Simulation summary

With r²SCAN, we obtain for NbNi3 (P6_3/mmc, No. 194) a unit-cell volume of 96.24 Å³, a number of formula units Z of 2 and a volume per atom of 12.03 Å³.
With LDA, we obtain for TiMoN2 (P6_3/mmc, No. 194) a unit-cell volume of 75.74 Å³ and a number of atoms in the cell of 8.
Calculations on PtVF8 (Pmna, No. 53) with r²SCAN+U+rVV10 yield a unit-cell volume of 238.0 Å³ and a number of atoms in the cell of 20.
With r²SCAN+rVV10, we obtain for AgTeBr (P21/m) a unit-cell volume (6 atoms) of 172.6 Å³.
Calculations on Ba3SrBi2O (Immm, No. 71) with PBEsol yield a unit-cell volume (Z = 2) of 484.0 Å³.
Calculations on Ti2V2NiZn (I-4m2, No. 119) with HSE06 yield a unit-cell volume (Z = 4) of 336.9 Å³ and a volume per atom of 14.04 Å³.
Calculations on TiMnFe4 (F-43m, No. 216) with vdW-DF2 (remark: doubtful) yield a unit-cell volume of 316.2 Å³ and a number of formula units Z of 4.
Calculations on TaSbO5 (I4mm, No. 107) with MACE-MPA-0 (machine-learned potential) yield a unit-cell volume (14 atoms) of 265.6 Å³ and a volume per atom of 18.97 Å³.
Calculations on Ag2CuAl9 (P4/mmm, No. 123) with r²SCAN yield a unit-cell volume (12 atoms) of 190.1 Å³.
Calculations on LaGaSiN (P4/nmm, No. 129) with PBEsol yield a unit-cell volume (8 atoms) of 138.5 Å³.
With AM05, we obtain for VCr2SiC4 (P3m1, No. 156) a unit-cell volume (Z = 1) of 81.75 Å³.
Calculations on ordered Hg0.5Zn0.5S (R3m, No. 160) with HSE06 yield a unit-cell volume (hexagonal axes) of 274.1 Å³ and a number of atoms in the cell of 12.